Simulation summary

| Formula | Space group | System | Method | Median free path (heat carriers) [nm] | Median speed (heat carriers) [km/s] | Median lifetime (heat carriers) [ps] |
|---|---|---|---|---|---|---|
| orthorhombic TcSrO₃ | - | at 300 K | r²SCAN | 12 | 3.3 | 4.5 |
| SnAl₄S₇ | #31 | at 300 K | r²SCAN | 97 | 2.2 | 38 |
| CsLuSe2 | R-3m | at 600 K | r²SCAN+rVV10 | 8.7 | 1.7 | 5.0 |
| BiMgSr₂Sb | #36 | at 600 K | r²SCAN+rVV10 | 10 | 1.6 | 5.7 |
| Cd2B2O5 | P-1 | at 300 K | r²SCAN | 18 | 2.4 | 6.6 |
| WYN₃ | #6 | at 300 K | r²SCAN | 66 | 3.2 | 18 |
| NbIr3 | Pm-3m | at 600 K | r²SCAN | 18 | 2.0 | 9.9 |
| HfNa₈Sb₄ | #227 | at 300 K | r²SCAN+rVV10 | 32 | 1.7 | 13 |
| In₆TeO₁₂ | #148 | at 600 K | r²SCAN | 24 | 3.0 | 5.4 |
| BaNi₂P₂O₈ | #148 | at 300 K | r²SCAN+U | 19 | 2.8 | 7.3 |
| SnMgCaO₄ | #74 | at 300 K | r²SCAN | 37 | 3.5 | 9.8 |
| AlCo₅O₈ | #166 | at 600 K | r²SCAN+U | 65 | 4.1 | 14 |